Computed values

compound & space group & method & unit cell volume (12 atoms) [Å³] & volume per atom [Å³] \\
\hline
NbTa5C6 & P-3m1, trigonal & PET-OMAD-S (machine-learned potential) & 131.5 & 10.96 \\